{"formula": "magnesium orthogermanate", "sg": "I-42m, No. 121", "xc": "DFT-PBEsol", "formation energy per atom [eV atom⁻¹]": -2.29}
{"formula": "HfCuPd3Zn", "sg": "R3m", "xc": "DFT-PBEsol", "formation energy per atom [eV atom⁻¹]": -0.40}
{"formula": "Hf(S₁₋ₓTeₓ)₂ (x = 0.2595)", "sg": "P-3m1, No. 164", "case": "random substitutional alloy", "xc": "r2SCAN+rVV10", "formation energy per atom [eV atom⁻¹]": -1.57}
{"formula": "Ge3C", "sg": "Imm2", "xc": "mBEEF", "remark": "doubtful: it includes the strain energy of another functional's geometry", "formation energy per atom [eV atom⁻¹]": 0.67}